Q: What does r2SCAN meta-GGA give for LaPd3Zn9 [C2/m]?
A: The La-site Vzz is 10.0 ×10²¹ V/m², the electric field gradient asymmetry η at the lanthanum nucleus is 0.41, the magnitude of e²qQ/h at the La site is 50.0 MHz and the maximum lanthanum nuclear quadrupole resonance (NQR) frequency is 10.5 MHz.

Q: What does HSE06 hybrid DFT give for Na2MnSiSe4 [P-4] (biaxial ε∥ = +1%, (100) plane)?
A: The calculated lowest direct bandgap is 2.934 eV and the maximum local spin moment is 4.425 Bohr magnetons.

Q: What does rev-vdW-DF2 give for HfTiSnS6 [R-3] (R-3-ordered, unlike-pair fraction 100%) (remark: doubtful: the gap is so narrow that the bands may be inverted)?
A: The electron effective mass is 0.86 m₀.

Q: What does PBE0 give for the Ga vacancy paired with O-site N (V_Ga–N_O) in beta-Ga2O3 (remark: N_O–v_Ga(-4) may not be converged; N_O–v_Ga can rearrange into a lower defect)?
A: The trap level Et − Ev (3−/4−) is 3.96 eV.

Q: What does r2SCAN+rVV10 shifted to the HSE06 gap give for CdZnTe2 [P3m1]?
A: The no(589 nm) is 2.94 and the refractive index along the c axis at 589 nm is 3.08.

Q: What does r2SCAN + spin-orbit coupling give for holes in In2Sn3S7 [P21/m] (remark: The undoped crystal's own electrons and holes change the coefficient by 10 μV/K or more up to 10¹⁸ per cm³ at 600 K and up to 10¹⁹ at 900 K, and the second set's often at heavier doping and lower temperature too. Those values hang on the gap, and on giving electrons and holes the same relaxation time. r2SCAN usually makes a gap too narrow. HSE06 gives these bands a gap of 1.02 eV)?
A: The Seebeck coefficient S at T = 900 K and doping concentration 1e+18 cm⁻³ is 15 uV/K, the Seebeck coefficient S at T = 900 K and doping concentration 1e+19 cm⁻³ is 331 uV/K, the Seebeck coefficient S at T = 900 K and doping concentration 1e+20 cm⁻³ is 239 uV/K and the Seebeck coefficient S at T = 900 K and doping concentration 1e+21 cm⁻³ is 88 uV/K.

Task: estimate the r2SCAN meta-GGA result for Y3IrAu2Zn3 [P-62m].
Answer: electronic DOS at the Fermi energy 0.78 per eV per atom

Task: estimate the r2SCAN+U result for Ba7CoV6O21Cl4 [Cmcm].
Answer: mean net atomic charge of Ba from Bader analysis 1.67 e, mean net atomic charge of Co from Bader analysis 1.43 e, mean net atomic charge of V from Bader analysis 2.26 e, mean net atomic charge of O from Bader analysis -1.12 e and mean net atomic charge of Cl from Bader analysis -0.80 e

Task: estimate the r2SCAN+U and HSE06 result for BaMgCrF7 [P21/c].
Answer: static dielectric constant κ 7.7

Task: estimate the r2SCAN meta-GGA result for Nb6MnAs2 [P-62m].
Answer: volume per atom 16.6 Å3/atom

Task: estimate the r2SCAN meta-GGA result for LuRh3B2 [P6/mmm].
Answer: Re(ε) at 633 nm -1.1 and imaginary permittivity ε″ at 633 nm 15

Q: What does HSE06 hybrid DFT give for Li2SrGeSe4 [I-42m]?
A: The calculated bandgap is 2.22 eV.